DFT results

MnRuAl in P4/nmm, on the lattice of MnFeAl; PBEsol; lowest optical-branch frequency at the BZ center (negative for an imaginary mode): 167.4 cm^-1